DFT results

Crystal  Space group  Method  Result
kotulskite (palladium monotelluride)  P63/mmc, no. 194  PET-OMat-S (machine-learned potential)  unit-cell volume 88.16 Å³; number of formula units Z 2
orthorhombic In3Tl2AlSb6  C222, no. 21  SevenNet-0 (machine-learned potential)  unit-cell volume 874.0 Å³; number of formula units Z 2
monoclinic MgCu2Ga  C2/m, no. 12  DFT (LDA)  unit-cell volume (8 atoms) 106.5 Å³
orthorhombic Y4GaN5  Cmc21, no. 36  DFT (r2SCAN)  unit-cell volume 567.2 Å³; number of atoms in the cell 40; volume per atom 14.18 Å³
La3Bi2Se  Immm  SG4  unit-cell volume (Z = 2) 389.0 Å³
C6H22Br4N2Sn  P-1  rVV10  unit-cell volume 400.8 Å³; number of atoms in the cell 35; volume per atom 11.45 Å³
Zr2CoNi3Ge3  Amm2  PET-OMat-S (machine-learned potential)  unit-cell volume (18 atoms) 260.0 Å³
double perovskite Ba2DySbO6  -  DFT (r2SCAN)  unit-cell volume 600.0 Å³; number of atoms in the cell 40
triclinic PbBi2O4  P-1, no. 2  r²SCAN+rVV10  unit-cell volume 264.2 Å³; number of atoms in the cell 14
tetragonal Na2Hg  I4/mcm, no. 140  DFT (r2SCAN)  unit-cell volume 351.3 Å³; number of atoms in the cell 12
rhombohedral barium stannate  R-3, no. 148  DFT (LDA)  unit-cell volume (hexagonal axes, 30 atoms) 468.4 Å³; volume per atom 15.61 Å³
cubic Ca3AsCl3  Pm-3m, no. 221  DFT-PBEsol  unit-cell volume (Z = 1) 184.3 Å³
orthorhombic Zn4SSe2Te  Pmm2, no. 25  DFT-PBEsol  unit-cell volume 182.6 Å³; number of formula units Z 1
epsilon-iron  -  DFT-PBEsol  unit-cell volume (2 atoms) 19.58 Å³; volume per atom 9.790 Å³
Hg3Se2Br2  C2/m  OFR2  unit-cell volume (56 atoms) 1617 Å³; volume per atom 28.87 Å³
monoclinic In4Al2AsSb5  C2, no. 5  hybrid DFT (HSE06)  unit-cell volume (24 atoms) 761.7 Å³
hexagonal CaGa2N2  P-6m2, no. 187  hybrid DFT (HSE06)  unit-cell volume 65.75 Å³; number of formula units Z 1
trigonal PtZnSi2  P-3m1, no. 164  SevenNet-0 (machine-learned potential)  unit-cell volume (Z = 1) 67.97 Å³
AlZrF7  P21/c  DFT (r2SCAN)  unit-cell volume 417.2 Å³; number of atoms in the cell 36; volume per atom 11.59 Å³
ScCdSi  P-6m2  DFT (LDA)  unit-cell volume 106.5 Å³; number of atoms in the cell 6; volume per atom 17.75 Å³
orthorhombic Ca2LaMg2Ge2O8(AsO4)  Ibca, no. 73  DFT (r2SCAN)  unit-cell volume 1950 Å³; number of formula units Z 8
trigonal Hg2Tl7  P-3m1, no. 164  r²SCAN+rVV10  unit-cell volume (9 atoms) 254.3 Å³; volume per atom 28.26 Å³
rhombohedral KAgC2N2  R-3m, no. 166  DFT-PBEsol  unit-cell volume (hexagonal axes) 414.2 Å³; number of atoms in the cell 18
orthorhombic CsRbVO3  Amm2, no. 38  r²SCAN+U  unit-cell volume (Z = 4) 438.2 Å³; volume per atom 18.26 Å³